DFT results

Compound, Space group, Method, Computed band gap [eV]
BiCu6O8, Fm-3m, HSE06 hybrid DFT, 0.63